Calculated properties

formula & space group & functional & remark & VBM shift per unit temperature at 300 K excluding lattice expansion [meV/K] & shift of the valence band top due to zero-point vibrations in a fixed cell [meV] & electron–phonon renormalisation of the valence band maximum at 300 K with fixed lattice parameters [meV] \\
\hline
CoAs2 & P21/c & r2SCAN & By 300 K the gap moves by over half of itself, which is too much for a theory of second order & 0.15 & 29 & 58 \\